{"formula": "Ge2HgPd8", "sg": "C2/m", "xc": "r2SCAN", "cell volume (22 atoms) [Å³]": 345.1, "volume per atom [Å³]": 15.68}
{"formula": "SnSi4C5", "sg": "I-4", "xc": "PBEsol", "cell volume [Å³]": 225.4, "number of formula units Z": 2}